Computed values

Compound & Symmetry & Theory & Result \\
\hline
C5MoNb2V2 & R-3m & r2SCAN+rVV10 & unit-cell volume (hexagonal axes) 303.8 Å³; number of atoms in the cell 30 \\
TaTiV2Si2 & P4mm & PET-MAD-S 1.6 (machine-learned potential) & unit-cell volume (6 atoms) 86.47 Å³; volume per atom 14.41 Å³ \\